When Cu3In (Pm-3m) is calculated with mBEEF, the unit cell volume is 54.17 Å³ and the number of formula units Z is 1.